Q: What does hybrid DFT (HSE06) give for the (110) surface of tetragonal V$_{3}$Mo$_{2}$Rh (P4/mmm) (6.4 Å thick) (remark: doubtful: it includes the strain energy of another functional's geometry)?
A: The specific surface energy is 2.95 J/m2.

Q: What does PET-MAD-S 1.6 (machine-learned potential) give for trigonal Ti$_{3}$TaGe$_{2}$ (P-3m1)?
A: The atomic volume is 15.8 Å^3/atom.

Q: What does DFT (r2SCAN) give for the (310) surface of CoCu3Be4 (Im-3m)?
A: The specific surface energy is 2.39 J/m2.

Q: What does PET-OMat-S (machine-learned potential) give for AgNi2Cu3 (P6/mmm)?
A: The bulk elastic modulus is 134 GPa.